Simulation summary

trigonal SrNiIrO6 (space group P312); r2SCAN+U shifted to the HSE06 gap; refractive index at long wavelengths: 2.61; electronic permittivity: 6.79; refractive index at 589 nm: 3.18; birefringence at long wavelengths: 0.370; birefringence at 589 nm: 0.626; onset of direct absorption at 1 per μm: 1.90 eV
trigonal Rb3V3O8 (space group P-3m1); r2SCAN+U shifted to the HSE06 gap; refractive index at long wavelengths: 1.95; electronic permittivity: 3.78; refractive index at 589 nm: 2.01; birefringence at long wavelengths: 0.014; birefringence at 589 nm: 0.034; Abbe number: 17